## La2Pd3InGe4 in P-4m2
r2SCAN results
PDOS(E_F) of lanthanum 5d orbitals per eV per atom of La: 0.41
PDOS(E_F) of lanthanum 4f orbitals per eV per atom of La: 0.092
PDOS(E_F) of palladium 4d orbitals per eV per atom of Pd: 0.21
PDOS(E_F) of indium 5s orbitals per eV per atom of In: 0.020
PDOS(E_F) of indium 5p orbitals per eV per atom of In: 0.12
PDOS(E_F) of germanium 4s orbitals per eV per atom of Ge: 0.050

## BeZnSn2As4 in I-42m
PBEsol results
strong-absorption edge at α = 10 × 10⁴ cm⁻¹: 1.461 eV
optical reflectivity at a wavelength of 589 nm: 41.23 %
RI at 589 nm: 4.018
absorption index k at 589 nm: 1.472
RI at 193 nm: 1.042
absorption index k at 193 nm: 2.371

## D019 Ir3W in P6_3/mmc, hexagonal, Cu substituting for Ir, 1 in 18
r2SCAN results
substitution energy E_sub: 1.10 eV

## Fe4Rh5Pd2 in C2/m
r2SCAN results
g(E_F): 0.61 per eV per atom

## CsLi2Cl3 in Immm
r²SCAN0+SOC results
V/N: 24.1 Å3/atom

## perovskite thulium nickelate in Pnma, orthorhombic, double counting: fixed, bands: r2scan, kelvin: 600
r²SCAN+DMFT at 600 K with a fixed double counting, paramagnetic results
remark: 4f moments left out
maximum persistent local magnetic moment along one axis in the paramagnetic state (DMFT): 1.44 Bohr magnetons
maximum instantaneous local moment along a single axis (DMFT): 1.66 Bohr magnetons

## Al4SbAs3 in P-43m, C on Sb's site, in the growth that favours it most
r²SCAN+rVV10 with HSE06 band edges results
midgap formation energy: 0.99 eV

## In3NaP2Se2 in P-4m2, tetragonal
r2SCAN results
lowest zone-centre optic mode frequency (negative when imaginary): 38.83 cm⁻¹

## Ni2S3 (dinickel trisulfide) in R-3c, rhombohedral
r2SCAN results
remark: The state that began with all its spins parallel has lost its moments, and lies 9.3 meV per spin above this order in r2SCAN, which is far less than parallel spins do in the model. So its spins don't follow the model, and none of these values can be relied on
magnon band width: 192 meV

## CdCuIrH6 in C2, monoclinic
r²SCAN+SOC results
valence-band spin splitting: 49 meV
conduction-electron spin splitting: 170 meV

## ReAgKCl6 in P-31c, trigonal
r²SCAN+rVV10 results
splitting between the top valence band and the next same-spin band: 0.00 eV

## ZnPt2Zr in Fm-3m, cubic
PBEsol results
density of states within about 0.2 eV of the Fermi energy: 0.502 states/eV per atom
average electron speed at the Fermi level: 6.707 10⁵ m/s
intraband plasma frequency ω_p (isotropic average): 5.925 eV
(ρλ)_avg over directions: 9.538 10⁻¹⁶ Ω m²

## BiAgSr2 in P4/mmm, tetragonal, started as P4/mmm (form 1)
PBEsol results
remark: without LO-TO splitting
highest-frequency Γ mode without LO–TO splitting: 116 cm⁻¹

## MoWTe3Se in P3m1, trigonal
r²SCAN+rVV10 and r²SCAN results
elastic modulus c11: 149 GPa
elastic modulus c12: 32.4 GPa
elastic modulus c13: 11.4 GPa
elastic modulus c33: 44.9 GPa
elastic modulus c44: 17.6 GPa
elastic modulus c14: 0.0 GPa

## TiLu2O5 in Pnma, orthorhombic
r2SCAN results
elastic modulus c44: 112 GPa
elastic modulus c55: 59.4 GPa
elastic modulus c66: 71.0 GPa

## Ga2Rh2Sr3 in Pbcm, orthorhombic
r2SCAN results
ΔH_f: -0.55 eV atom⁻¹

## Al2CuPt2Ti(110) slab in P2/m, monoclinic, 11.3 Å film
r2SCAN results
work function Φ: 4.45 eV

## TiN(100) [Fm-3m] on Mo2B(211) [I4/mcm]
r²SCAN+rVV10 results
work of separation: 2.57 J/m2
shortest nearest-neighbour distance across the interface: 2.16 Å
work function difference (TiN minus Mo2B): -2.04 eV

## NaMnBr2Cl in Cmcm
HSE06 results
largest unsigned sphere-projected magnetic moment among manganese sites: 4.51 Bohr magnetons

## RuNiHf2Sb2 in I-42d, tetragonal
r2SCAN results
electronic dielectric constant: 17.0
ionic dielectric constant ε_ion: 6.92
optical index n: 4.12
birefringence: 0.011
normal-incidence reflectance below the band gap: 0.371
optical polarizability: 23.7 Å³ per formula unit

## CaTe(100) [Fm-3m] on TlErS2(0001) [R-3m]
r²SCAN+rVV10 with HSE06 band edges results
remark: 4f levels left out
VBO (CaTe relative to TlErS2): -0.50 eV
CBO (CaTe relative to TlErS2): -0.29 eV

## Ti4GaP in P4/mcc
r2SCAN results
V_zz(Ti): 1.37 ×10²¹ V/m²
EFG asymmetry (Ti): 0.32
abs(C_Q) for Ti: 8.20 MHz
highest Ti NQR frequency: 1.74 MHz
V_zz(Ga): 4.74 ×10²¹ V/m²
EFG asymmetry (Ga): 0.00

## O0.6667Ti0.3333 glass, W substituting for Ti, mean over sites
HSE06 results
remark: this method missed its lab check; a learned potential made the glass; only 3 of 6 sites gave a value
ε_vert(+2→+1) − E_VBM: 4.05 eV
vertical trap depth below the conduction band edge for q = +2 → +1: 0.19 eV

## AlTe in P63/mmc
r²SCAN+rVV10 results
ΔH_f: -0.44 eV atom⁻¹

## MgSeO4 (magnesium selenate) in Cmcm, orthorhombic
r2SCAN results
strongest IR peak position: 799 cm⁻¹
intensity of the strongest IR band: 586 km/mol
summed IR intensity ΣI_IR: 2868 km/mol
maximum polar-mode LO frequency ω_LO: 993 cm⁻¹

## ZnSrPF in P4/nmm, tetragonal, La substituting for Sr
HSE06 results
remark: further charges may be stable
(0/+) charge transition level above the VBM: 1.70 eV
(0/+) charge transition level below the CBM: 0.02 eV

## AlSr2BaO4F in I4/mcm, tetragonal, H interstitial
r²SCAN with HSE06 band edges results
(-/+) charge transition level above the VBM: 4.07 eV
(-/+) charge transition level below the CBM: 2.04 eV

## W2Ti4Ge5 in Ibam, orthorhombic
r2SCAN results
lightness (L*): 76
CIELAB a*: 1
CIE b*: 3
C* value in CIELAB color space: 3

## NaBaCrF6 in P312
r²SCAN+U results
ΔH_f: -3.46 eV atom⁻¹

## Sc4Ru3Pt in R-3m
r2SCAN results
mean Bader atomic volume of scandium: 9.9 Å^3
mean Bader atomic volume of ruthenium: 22.4 Å^3
mean Bader atomic volume of platinum: 25.0 Å^3

## ThNI in P4/nmm, Y on Th's site, in the growth that favours it most
r²SCAN+rVV10 with HSE06 band edges results
remark: further charges may be stable
midgap formation energy: 0.15 eV

## TaCu2S4(001) slab in I-42m, tetragonal
r²SCAN+D4 results
work function Φ: 6.05 eV